hybrid DFT (HSE06) predicts that Hf migration by the interstitial mechanism in Al2O3 (R-3c) (corundum, charge +2) has a migration barrier along [0 0 1] of 2.86 eV. HSE06+SOC predicts that electron carriers in BaIn2La2S7 (Pbam, orthorhombic) has an absolute Seebeck coefficient S(T = 900 K) at doping level N = 1e+18 cm⁻³ of -497 μV/K, an absolute Seebeck coefficient S(T = 900 K) at doping level N = 1e+19 cm⁻³ of -304 μV/K and an absolute Seebeck coefficient S(T = 900 K) at doping level N = 1e+20 cm⁻³ of -149 μV/K.